Calculated properties

compound  symmetry  system  functional  result
Au₂Ag₂In₃Sn₅  Fmm2, no. 42  -  PBEsol  E_form -0.11 eV per atom
potassium fluoroselenite  P2₁/m, no. 11  +1.6% [100] uniaxial strain  PBEsol  wavenumber of the lowest-lying optical phonon at the Brillouin zone centre (negative if imaginary) 46.04 1/cm
KNa₄LiAlAs₃  P1̄, no. 2  -  r2SCAN  formation energy ΔEcp relative to the most competing phases 50 meV per atom
sulvanite Cu₃NbTe₄  -  niobium antisite on the copper site (Nb_Cu)  HSE06  (+/0) CTL above the VBM 0.50 eV; (+/0) CTL below the CBM 1.02 eV; (0/-) CTL above the VBM 1.18 eV; (0/-) CTL below the CBM 0.35 eV